{"compound": "CSi5", "space_group": "P2/c", "method": "DFT (r2SCAN)", "average nearest-neighbor distance at the 4-coordinate C site [angstrom]": 1.968}